Simulation summary

[LAK] TiCuAg3Al (space group Amm2) (remark: doubtful: it includes the strain energy of another functional's geometry): E_mix (ref. TiCu4Al and TiAg4Al, both Cmmm) = 50.33 meV atom⁻¹